{"compound": "monoclinic Ce2AlGe6(001) surface", "space_group": "C2/m", "method": "RPBE", "E_ads(H) from RPBE [eV]": 0.02}
{"compound": "trigonal ZrGa4C4(0001) surface", "space_group": "P-3m1", "method": "RPBE", "E_ads(H) from RPBE [eV]": 0.06}
{"compound": "MnCo5Al4", "space_group": "P4/mmm", "system": "(110) surface", "method": "RPBE", "E_ads(H) from RPBE [eV]": -0.59, "E_ads(S) from RPBE [eV]": -2.28, "difference in energy of adsorption (H minus S) at the GGA-RPBE level [eV]": 1.68}